With a learned potential, harmonic, at constant volume, without any electrons' part, on a structure that the potential relaxed and DFT didn't, we obtain for orthorhombic CaHf3N4 (space group Cmmm) a harmonic heat capacity at 298 K by a learned potential of 155.2 J/(mol K).
With PET-OMat, harmonic, at constant volume, on a structure that the potential relaxed and DFT didn't, we obtain for Nb3SbS6 (space group R3m) a harmonic heat capacity at 298 K by a learned potential of 220 J/(mol K).
Calculations on monoclinic YNi2F7 (space group P21) with PET-OMat, harmonic, at constant volume, on a structure that the potential relaxed and DFT didn't yield a harmonic heat capacity at 298 K by a learned potential of 214 J/(mol K).
Calculations on TiSi3 (space group Imma) with PET-MAD, harmonic, at constant volume, on a structure that the potential relaxed and DFT didn't yield a harmonic heat capacity at 298 K by a learned potential of 83.6 J/(mol K).
With PET-MAD, harmonic, at constant volume, on a structure that the potential relaxed and DFT didn't, we obtain for YSbSe4 (space group C2/m) a harmonic heat capacity at 298 K by a learned potential of 144.0 J/(mol K).
With a learned potential, harmonic, at constant volume, on a structure that the potential relaxed and DFT didn't, we obtain for trigonal Ca2In2S5 (space group P-3m1) a harmonic heat capacity at 298 K by a learned potential of 204.3 J/(mol K).
With PET-MAD, harmonic, at constant volume, on a structure that the potential relaxed and DFT didn't, we obtain for orthorhombic YHfSnN3 (space group Pnma) a harmonic heat capacity at 298 K by a learned potential of 121.2 J/(mol K).
With a learned potential, harmonic, at constant volume, without any electrons' part, on a structure that the potential relaxed and DFT didn't, we obtain for tetragonal calcium sulfate (CaSO4) (space group I-42m) a harmonic heat capacity at 298 K by a learned potential of 97.2 J/(mol K). As measured, CaSO4 (anhydrite (insoluble), Cmcm) has a heat capacity of 23.82 cal/(mol K) (298 K).